formula  space group  method  result
Li2ZrN2  P-3m1  PBEsol, harmonic  ratio of the lowest phonon gap's upper edge to its lower (1 if there is no gap) by PBEsol 1; zero-point energy by PBEsol 77.1 meV per atom; vibrational entropy at 298 K by PBEsol 70.5 J/(mol K)
hexagonal barium lead mercury fluoride (BaPbHgF₆)  P6̄, no. 174  r2SCAN, harmonic  ratio of the lowest phonon gap's upper edge to its lower (1 if there is no gap) by r2SCAN 1; zero-point energy by r2SCAN 31.6 meV per atom; vibrational entropy at 298 K by r2SCAN 317.7 J/(mol K)